Computed values

CaLa(PO4)F2 (Cc) by DFT-r2SCAN => cell volume V 461.9 Å³, number of atoms in the cell 36, volume per atom 12.83 Å³
Ba2AuO2I (C2/m) by r2SCAN+rVV10 => cell volume V 357.2 Å³, number of formula units Z 2